First-principles data

HSE06 predicts that germanium at the silicon position in melt-quenched amorphous HfSiO4 (⟨…⟩ over sites) (remark: this method failed its lab check; a learned potential made the glass; the carrier often lies away from the defect) has a transition level ε(+1/0) measured from the VBM of 0.69 eV and a transition level ε(+1/0) measured down from the CBM of 5.25 eV.
HSE06 predicts that the phosphorus vacancy in orthorhombic Ga5P3Se3 (Pmm2) (1c site (0.5, 0, 0.75)) (remark: further charges may be stable) has a transition level ε(-1/-2) measured from the VBM of 1.58 eV and a transition level ε(-1/-2) measured down from the CBM of 0.01 eV.
r2SCAN predicts that a vacancy–vacancy defect pair (V_B–V_As) in cubic boron arsenide (F-43m) (remark: v_As–v_B can rearrange into a lower defect) has a transition level ε(+1/0) measured from the VBM of -0.09 eV.
HSE06 gives the lutetium vacancy in pyrochlore lutetium stannate (remark: further charges may be stable) a transition level ε(+3/+2) measured from the VBM of 0.04 eV, a transition level ε(+3/+2) measured down from the CBM of 4.37 eV, a transition level ε(+2/0) measured from the VBM of 0.61 eV, a transition level ε(+2/0) measured down from the CBM of 3.80 eV, a transition level ε(0/-3) measured from the VBM of 1.28 eV and a transition level ε(0/-3) measured down from the CBM of 3.13 eV.